Compound & Space group & Case & Method & Remark & Defect formation energy of the 0 charge state for EF at the valence band edge [eV] & Defect formation energy of the -1 charge state for EF at the valence band edge [eV] & Defect formation energy of the -2 charge state for EF at the valence band edge [eV] \\
\hline
zirconium(IV) molybdate (ZrMo2O8) & C2/m, No. 12 & Co substituting for Zr, at the chemical potential limit most favorable to the defect & r²SCAN+rVV10 with HSE06 band edges & further charges may be stable & 2.50 & 4.10 & 6.63 \\